DFT results

[RPBE] IrWO6 [P21/c], (001) surface (remark: relaxed again into space group Fm-3m, with a volume 8% larger than its try's): DFT (RPBE) adsorption energy for H* = -1.49 eV
[RPBE] Pd3CuZn4 [P4/mmm], (104) surface: DFT (RPBE) adsorption energy for H* = -0.06 eV
[RPBE] (010)-oriented orthorhombic Ga4Mg2Y surface [Immm]: DFT (RPBE) adsorption energy for H* = 0.23 eV
[RPBE] (114)-oriented tetragonal Ga2Mn5Si surface [I4/mmm]: DFT (RPBE) adsorption energy for H* = -0.67 eV, DFT (RPBE) adsorption energy for N* = -0.65 eV, ΔE_H* − ΔE_N* (RPBE) = -0.017 eV